DFT results

[DFT-r2SCAN] Mg₃Ta₆O₁₁ (space group P3̄m1, No. 164): mean linear thermal expansion at 300 K in the full quasi-harmonic approximation by r2SCAN = 5.4 10⁻⁶/K, share of the positive part of the expansion at 300 K that modes with a negative Grüneisen parameter cancel, by r2SCAN = 1 %, ratio of the lattice thermal conductivity to the linear expansion at 300 K in r2SCAN = 3.23 MW/m
[r2SCAN+rVV10] zinc-blende BeS (space group F4̄3m, No. 216): mean linear thermal expansion at 300 K in the full quasi-harmonic approximation by r2SCAN = 6.5 10⁻⁶/K, share of the positive part of the expansion at 300 K that modes with a negative Grüneisen parameter cancel, by r2SCAN = 0.00 %